Simulation summary

[r²SCAN] La2NSeF in C2/m, T = 600 K: phononic part of the thermal conductivity = 1.7 W m-1 K-1, isotopically pure κ_ph = 1.8 W m-1 K-1, phonon thermal conductivity for a grain size of 100 nm = 1.5 W m-1 K-1, lattice thermal diffusivity = 0.96 mm²/s, volumetric heat capacity at constant volume = 1.82 MJ/(m³ K), heat-capacity-weighted anharmonic phonon linewidth as a percentage of frequency = 4.9